[DFT-PBEsol] AlNb2Mo2W (Cm): average distance from Mo to its 8 nearest neighbors = 2.751 Å, average distance from W to its 8 nearest neighbors = 2.746 Å